Calculated properties

Within r2SCAN with HSE06 band edges, an Oᵢ center in tetragonal NaLi₃SiO₄ (I4₁/a) (optimal growth conditions for forming the defect) is found to have an E_form (EF at midgap) of 2.21 eV. Within r²SCAN, monoclinic CuAlTeSe (Cc) (T = 600 K) is found to have a median phonon MFP for thermal transport of 70 nm, a median velocity of the phonons responsible for heat conduction of 2.3 km s⁻¹ and a median relaxation time of heat-carrying phonons of 27 ps. rhombohedral Ca₂Cu₃Si (R3̄m) (with the lattice vectors of Ca₂Ir₃Si) was studied in vdW-DF2, where its computed band-gap energy equals 0.0 eV. Within r2SCAN with HSE06 band edges, a Li_Na center in triclinic NaPO₃ (sodium metaphosphate) (P1̄) (2i site at (0.42, 0.74, 0.7), under the growth conditions most favorable for the defect) is found to have an E_form (EF at midgap) of 0.20 eV. hexagonal SrHOCl (P6₃mc) was studied in vdW-DF3-opt2, where its computed smallest direct gap equals 4.872 eV. Rb2Cr2O7 (C2/c) was studied in r²SCAN, where its hole–LO-phonon Fröhlich coupling αh equals 22.2 and its effective longitudinal optical phonon frequency equals 24 meV. Within r2SCAN+U, Sr2FeNbO6 (Fm-3m) is found to have an effective mass of electrons of 2.10 mₑ. Within r2SCAN+rVV10, K2PoBr6 (P21/c) is found to have a first-neighbor distance r(Po–Br) of 2.77 Å and a first-neighbor distance r(K–Br) of 3.29 Å. trigonal Sr₂H₃I (P3̄m1) was studied in r²SCAN, where its average volume per atom equals 20 Å^3/atom. tetragonal YV₂Co₂ (I4/mmm) was studied in r²SCAN, where its CIELAB lightness L* equals 78, its CIE a* equals 1, its b* coordinate in CIELAB colour space equals -4 and its C* value in CIELAB color space equals 4. rhombohedral TiSn₃S₈ (R3̄m) ((112̄0) in-plane biaxial strain of -2%) was studied in MACE-MPA-0 (machine-learned potential), where its energy difference ΔE with respect to the unstrained lattice equals 5.916 meV per atom and its mean in-plane stress σ∥ (positive = tensile) equals -2.124 GPa. Within r²SCAN, monoclinic Ca₂Sn₃O₈ (C2/m) is found to have a first-neighbor distance r(Sn–O) of 2.04 Å and a first-neighbor distance r(Ca–O) of 2.31 Å. Within r²SCAN, orthorhombic Pd₂Au₃In (Fddd) is found to have an EFG tensor eigenvalue Vzz for Pd of -2.37 ×10²¹ V/m², a quadrupole asymmetry parameter for palladium of 0.16, a Pd quadrupolar coupling magnitude of 37.8 MHz, a position of the highest-frequency peak in the palladium NQR spectrum of 11.3 MHz, an EFG tensor eigenvalue Vzz for In of 4.27 ×10²¹ V/m² and a quadrupole asymmetry parameter for indium of 0.29. monoclinic Ca₂NiTaO₆ (P2₁/m) was studied in r2SCAN+U, where its plasma energy ħω_p equals 1.62 eV, its root mean square (RMS) electron velocity on the Fermi surface equals 2.59 ×10⁵ m/s, its product of resistivity and mean free path equals 51.2 ×10⁻¹⁶ Ω m², its minimum plasma frequency equals 1.36 eV, its largest principal plasma frequency equals 1.79 eV and its ρλ along the most favorable axis equals 39.9 ×10⁻¹⁶ Ω m². AuNiIn (F-43m) (on the lattice of AuAgIn) was studied in LDA, where its lowest ω_opt(Γ) (< 0 if imaginary) equals 93.33 cm-1. InAs₀.₀₆₂₅P₀.₉₃₇₅/In₀.₈₇₅Al₀.₁₂₅As₀.₁₂₅P₀.₈₇₅, (001) orientation, at the in-plane lattice constant of InP was studied in HSE06 + SOC, where its conduction band step from the first layer to the second layer equals 0.135 eV, its valence band step from the second layer to the first layer equals 0.015 eV, its computed band gap of the first layer equals 1.309 eV and its computed band gap of the second layer equals 1.460 eV. Within HSE, triclinic C₂₀H₂₄N₂O₆ (P1̄) is found to have a computed band-gap energy of 3.6 eV. Within r²SCAN, tetragonal In₄Sn₄Bi (I4/mmm) is found to have an EFG tensor eigenvalue Vzz for Bi of 10.3 ×10²¹ V/m², a quadrupole asymmetry parameter for bismuth of 0.00, a Bi quadrupolar coupling magnitude of 106 MHz and a position of the highest-frequency peak in the bismuth NQR spectrum of 17.6 MHz. the crystalline Zr₃MoC₄/amorphous Al₂O₃ interface, interfacial oxygen 2 nm⁻² was studied in r²SCAN (remark: a learned potential made the glass), where its work function Φ of the detached electrode equals 4.528 eV and its unrelaxed Wad equals 3.438 J m⁻². monoclinic EuAl₃(BO₃)₄ (europium aluminum borate) (C2) (T = 600 K) was studied in r²SCAN, where its median phonon MFP for thermal transport equals 3.2 nm, its median velocity of the phonons responsible for heat conduction equals 3.0 km s⁻¹ and its median relaxation time of heat-carrying phonons equals 0.97 ps. Within r²SCAN, trigonal NaLa₂Th₂Pa (P3̄m1) is found to have a modulus of rigidity (G) of 16 GPa and a Young modulus of 42 GPa. monoclinic MnV₃(PO₄)₄ (Pm) was studied in r2SCAN+U, where its hole effective mass along a equals 3.4 mₑ and its effective mass of holes in the b direction equals 3.7 mₑ. monoclinic La₁₂Co₅Ga (C2/m) was studied in r²SCAN, where its D(EF) equals 0.72 per eV per atom. monoclinic BaSrAs (P2₁/m) was studied in r2SCAN+rVV10, where its Fermi-level DOS projected onto Ba 5d orbitals (per eV per Ba atom) equals 0.32, its Fermi-level DOS projected onto Sr 4d orbitals (per eV per Sr atom) equals 0.22, its Fermi-level DOS projected onto As 4s orbitals (per eV per As atom) equals 0.007 and its Fermi-level DOS projected onto As 4p orbitals (per eV per As atom) equals 0.091. Within r2SCAN+rVV10, Cmcm LaRh(111) on I4/mmm Ba2ZrO4(001), fit 2 (remark: this method failed a lab check: work of separation) is found to have a work of separation of 1.39 J m⁻². Within GGA-PBEsol, tetragonal CaIrN (P4₂/mmc) is found to have a K0 of 115 GPa. Within r²SCAN, tetragonal Nb₄Co₅As₅ (I4̄) is found to have an EFG tensor eigenvalue Vzz for Nb of -0.92 ×10²¹ V/m², a quadrupole asymmetry parameter for niobium of 0.95, a Nb quadrupolar coupling magnitude of 7.15 MHz and a position of the highest-frequency peak in the niobium NQR spectrum of 1.10 MHz. Within LDA, rhombohedral Ni₄Sn (R3̄m) is found to have an average volume per atom of 13 Å^3/atom. Within r2SCAN+U+rVV10, monoclinic CsTi(C₂O₄)₂·5H₂O (P2₁/m) is found to have an elastic stiffness C11 of 27.8 GPa, an elastic stiffness C12 of 16.8 GPa, an elastic stiffness C13 of 22.4 GPa, an elastic stiffness C22 of 110 GPa, an elastic stiffness C23 of 28.9 GPa and an elastic stiffness C33 of 71.2 GPa. Sc3C2 (P-3m1) was studied in PET-MAD-S 1.6 (machine-learned potential) (remark: doubtful: it relaxed to a cell whose proportions differ from the given one's by over 8%), where its average volume per atom equals 15 Å^3/atom. orthorhombic iodine (Cmce) was studied in r2SCAN+rVV10, where its computed derivative of the smallest direct gap with respect to ln V equals -0.55 eV and its bulk modulus equals 12.6 GPa. In experiments on it, the bulk modulus is 8.4 GPa (piston-cylinder compression). Within r²SCAN, trigonal SrGeTeO₆ (P312) is found to have a mass density of 5.24 g/cm^3, a formation energy with respect to competing phases of -58 meV per atom and a cohesive energy (E_coh) of 4.75 eV per atom.